TlAgVI6 (C2) was studied in r2SCAN+U+rVV10, where its magnetization M equals 0.00 μB/atom.
Within DFT (r2SCAN), AlCrTiC (No. 164) is found to have a magnetization M of 0.00 μB/atom.
VHfCuO5 (No. 164) was studied in DFT (r2SCAN), where its magnetization M equals 0.00 μB/atom.
A (110)-oriented surface of CoRuSc2 (No. 123) (4.4 Å film) was studied in hybrid DFT (HSE06) (remark: doubtful: the cells may be in different spin or electronic states, so their differences needn't come from the stated change), where its magnetization M equals 0.36 μB/atom.